Calculated properties

| compound | symmetry | system | method | remark | result |
|---|---|---|---|---|---|
| monoclinic C10H16MgO14 | P2/m | - | r²SCAN+rVV10 | - | energy above hull 81 meV/atom; cohesive energy 4.78 eV/atom; density 1.78 g/cm³ |
| orthorhombic Tb4SiBr6 | Pbam | - | r²SCAN+rVV10 | - | shear modulus 11.6 GPa; Young's modulus 29.3 GPa; Poisson ratio 0.27; density 5.18 g/cm³; hydrostatic bulk modulus 20.4 GPa; universal anisotropy index 3.1 |
| orthorhombic Ti-Ir compound Ti3Ir | Immm | - | r²SCAN | - | states at the Fermi level per eV per atom of its element (Ti 3d) 0.86; states at the Fermi level per eV per atom of its element (Ir 5d) 0.18 |
| orthorhombic barium nickel arsenide Ba2NiAs2 | Cmcm | (010)-oriented surface, NM calculation | r²SCAN | - | work function 1.4 eV |
| monoclinic La4TiPS2 | P2/m | - | r²SCAN | - | density 5.184 g/cm³; mean distance to the nearest neighbour 2.981 Å; lattice constant a 7.331 Å; lattice constant b 4.155 Å; lattice constant c 7.687 Å; β of the conventional cell 107.1 ° |
| 2D heterostructure MoTeSe/WSeTe | - | - | r²SCAN+rVV10 with HSE06 band edges | - | electron barrier from the lower sheet into the upper -0.916 eV |
| cubic aluminum chromium sulfide AlCr5S8 | F-43m | - | r²SCAN | - | highest phonon frequency 419 cm-1; highest longitudinal phonon frequency at gamma 411 cm-1; mean phonon frequency 254 cm-1; Debye temperature of the mean phonon frequency 487 K; widest phonon gap 16 cm-1; zero point energy 47.3 meV/atom |
| rhombohedral gadolinium aluminum hydride GdAlH6 | R-3m | - | HSEsol | - | net magnetic moment 0.9 μB per atom |
| Sr4Ti3VN8 | P4mm | - | r²SCAN | - | largest atomic moment 0.59 μB; magnetisation 0.00 T; lead of parallel spins over the best other order -53 meV per magnetic atom |
| triclinic magnesium iron molybdenum oxide Mg3Fe4Mo6O24 | P-1 | - | r²SCAN+U | - | mean electron effective mass 9.00 electron masses |
| monoclinic yttrium zirconium nitride YZr4N4 | C2/m | slab: large | r²SCAN | +1.54 eV on another face | adsorption energy of H less that of OH by r2SCAN 1.09 eV |
| orthorhombic Cr9C7N2 | Immm | (332)-oriented surface | r²SCAN | - | work function 4.3 eV |
| NaPr2OsO6 | P21/c | - | r²SCAN and HSE06 | - | strongest infrared line 390 cm-1; strongest infrared line's intensity 1116 km/mol; total infrared intensity 8391 km/mol; highest polar longitudinal frequency 685 cm-1 |
| cubic Ta-Ni-Ga compound TaNiGa | F-43m | biaxially strained by +1% in the (001) plane | HSE06 | - | lowest optical phonon at the zone centre (negative if imaginary) 196.6 cm⁻¹ |
| davemaoite (CaSiO3) | Pm-3m | biaxially strained by +3% in the (110) plane | CHGNet 0.3.0+D3(BJ) (machine-learned potential) | without LO-TO splitting | highest zone-center phonon frequency 663 cm⁻¹ |
| cubic beryllium zinc telluride BeZn3Te4 | P-43m | substitutional I on the Te site, 1-in-16 replacement | r²SCAN+SOC | doubtful: it includes the strain energy of another functional's geometry | substitution energy 1.9 eV |